{"formula": "CdGexSi1−xAs2 (x = 0.5)", "sg": "No. 122", "case": "random solid solution", "xc": "HSE", "calculated band-gap bowing [eV]": 0.16}